DFT results

| compound | space group | theory | result |
|---|---|---|---|
| népouite (nickel silicate hydroxide) | #157 | r²SCAN+U | unit cell volume (18 atoms) 177.1 Å³ |
| C4 Si1 Ti2 V1 | #156 | HSE06 | unit cell volume (8 atoms) 94.24 Å³ |